compound	space group	functional	result
SrEuMgWO6	F-43m, cubic	r²SCAN	net moment per formula unit 7.0 μB
Cu2ZnSiSe4	P-42m, tetragonal	r²SCAN	magnetic moment 0.00 μB/formula unit
HgMoO4	I4_1/amd, tetragonal	r2SCAN+D4	net magnetic moment 0.00 μB/formula unit
Sr3Sc2O6	I4/mmm, tetragonal	r²SCAN	magnetic moment 0.00 μB per formula unit